Computed values

DFT (r2SCAN) predicts that Fe in an interstitial position in lead zirconium oxide (PbZrO$_{3}$) (space group Pbam) has a binding energy of one added Fe atom of -2.90 eV, a volume that one added Fe atom takes up of 12.9 Å³ and a change of the cell's net moment with one Fe atom added of 2 μB.